First-principles data

r2SCAN meta-GGA predicts that tetragonal Sc5Co4Cu (space group No. 123) has a log moment slope with log volume of 1.96 and a hydrostatic bulk modulus of 97.8 GPa.